Computed values

r2SCAN+D4 gives Hg3Br2 (Fdd2) a conventional cell volume (Z = 8) of 1291 Å³.